DFT results

compound & symmetry & functional & atomic volume [Å3/atom] \\
\hline
Cd2SCl2 & P-3m1 & r²SCAN+rVV10 & 23 \\